Simulation summary

Q: What does PET-MAD-S 1.6 (machine-learned potential) give for SrThF6 (R-3, No. 148)?
A: The C44 is 15.63 GPa, the isotropic Poisson ratio (VRH) is 0.380, the longitudinal acoustic velocity (polycrystalline average) is 3.434 km s⁻¹, the transverse sound velocity vt of the polycrystalline aggregate is 1.512 km s⁻¹ and the Debye temperature from elastic wave velocities is 174.3 K.